K3LiIrO4 in C2/c, no. 15 by HSE → calculated energy band gap 2.6 eV
27R-SiC in R3m, no. 160, biaxial ε∥ = -0.8%, (0001) plane by r²SCAN → calculated energy band gap 2.4 eV [lab value: unstrained SiC (6H, P63mc): band gap = 3.0 eV (298 K)]
Rb3Ho(PO4)2 in P-3m1 by HSE (remark: 4f levels left out) → calculated energy band gap 6.5 eV
Ti2W2SSe7 in P3m1, no. 156 by r²SCAN+D3(BJ) → calculated energy band gap 0.0 eV
MgPd5Ag2 in I4/mmm by HSE → calculated energy band gap 0.0 eV
La(SeO3)2 in C2/c, no. 15 by HSE → calculated energy band gap 0.0 eV
CaScZn4 in Pmmm, no. 47, biaxial ε∥ = +2%, (001) plane by vdW-DF2 → calculated energy band gap 0.0 eV
CsLiSO4 in Pnma, no. 62 by r²SCAN → calculated energy band gap 6.1 eV